DFT results

A Ho substitutional on Ca in gamma-Ca₂GeO₄ (4c lattice site at (0.22, 0.25, 0.49) in reduced coordinates) was studied in r2SCAN with HSE06 band edges (remark: further charges may be stable), where its unpaired electrons outside 4f shells (charge +1) equals 0.00 and its unpaired electrons outside 4f shells (charge 0) equals 1. Within r2SCAN with HSE06 band edges, a vacancy on the Dy sublattice in DyBi₂O₄I (P4/mmm, #123) is found to have a unpaired electrons outside 4f shells (charge -2) of 1 and a unpaired electrons outside 4f shells (charge -3) of 0.00. Zn on Er's site in CsErZnSe3 (Cmcm) was studied in r2SCAN+rVV10 with HSE06 band edges, where its unpaired electrons outside 4f shells (charge +1) equals 0.00, its unpaired electrons outside 4f shells (charge 0) equals 1 and its unpaired electrons outside 4f shells (charge -1) equals 0.00. Within r2SCAN with HSE06 band edges, a Tm substitutional on Ca in CaZrSi₂O₇ (C2, #5) (remark: further charges may be stable) is found to have a unpaired electrons outside 4f shells (charge +1) of 0.00 and a unpaired electrons outside 4f shells (charge 0) of 1. Mg on Tm's site in CsTmZnSe3 (Cmcm) was studied in r2SCAN+rVV10 with HSE06 band edges (remark: further charges may be stable), where its unpaired electrons outside 4f shells (charge 0) equals 1 and its unpaired electrons outside 4f shells (charge -1) equals 0.00. Within r2SCAN with HSE06 band edges, interstitial Ho in HoTaO4 (C2/c) is found to have a unpaired electrons outside 4f shells (charge +3) of 0.00, a unpaired electrons outside 4f shells (charge +2) of 1, a unpaired electrons outside 4f shells (charge +1) of 0.00, a unpaired electrons outside 4f shells (charge 0) of 1 and a unpaired electrons outside 4f shells (charge -2) of 1. A Sm substitutional on Al in ordered AlAs₀.₅P₀.₅ (P-4m2, #115) was studied in r2SCAN with HSE06 band edges, where its unpaired electrons outside 4f shells (charge +1) equals 1 and its unpaired electrons outside 4f shells (charge 0) equals 0.00. Within r2SCAN with HSE06 band edges, a Gd substitutional on Zn in ZnBe₂Se₃ (Cc, #9) is found to have a unpaired electrons outside 4f shells (charge +1) of 0.00, a unpaired electrons outside 4f shells (charge 0) of 1 and a unpaired electrons outside 4f shells (charge -1) of 0.00.